Crystal	Space group	Method	Result
hafnium tantalum carbide HfTaC2	P4/mmm	LDA	cell volume (Z = 1) 45.20 Å³
Pd4Ag4Au5 intermetallic	I4/m	r2SCAN	cell volume V 430.8 Å³; number of formula units Z 2
TiPtGe2	Pmc21	PBEsol	conventional cell volume 130.5 Å³; number of formula units Z 2
Nb6Si2B	P-62m	PBE	cell volume V (Z = 1) 141.2 Å³; volume per atom 15.69 Å³